Computed values

trivanadium pentoxide [P-1]; r2SCAN+U; calculated change in band gap per unit volumetric strain 2.45 eV; calculated change in the smallest direct energy gap per unit volumetric strain 2.70 eV; volume scaling exponent of the magnetic moment 0.22; bulk modulus of elasticity 211 GPa [experimental value: V3O5 (phase not stated): bulk modulus 269 GPa (single crystal, isothermal, linear P-V fit to 5.5 GPa, static compression)]